DFT results

Calculations on monolayer InSe on Al(111) with r2SCAN+rVV10 yield an energy per unit area to separate the interface into unrelaxed slabs of 0.343 J m-2, a height of the monolayer above the substrate surface of 3.24 angstrom, a work function Φ of the contact of 4.16 eV and a vacuum-level shift ΔE_vac upon sheet adsorption of 0.145 eV. With r2SCAN+rVV10, we obtain for monolayer InSe on VS2 an energy per unit area to separate the interface into unrelaxed slabs of 0.258 J m-2, a height of the monolayer above the substrate surface of 3.32 angstrom, a work function Φ of the contact of 5.68 eV and a vacuum-level shift ΔE_vac upon sheet adsorption of -0.258 eV.